When AgAuZn$_{2}$ (space group #225) is calculated with r²SCAN, with independent particles, the film's extinction coefficient k at 248 nm is 1.86 and the film's refractive index n at 248 nm is 0.92. When ordered HgTe$_{0.75}$Se$_{0.25}$ (space group #31) is calculated with r²SCAN+rVV10, with independent particles, the film's extinction coefficient k at 248 nm is 1.00 and the film's refractive index n at 248 nm is 2.17.